Task: estimate the r2SCAN result for the 151Eu Mössbauer spectrum of cubic CrEuF6 (Fm-3m).
Answer: Eu isomer shift relative to EuF3 0.3 mm/s